DFT results

(20-1) V2Te3 surface (C2/m), terminated by Te over Te and Te | r2SCAN+rVV10 | computed gap at face 0.32 eV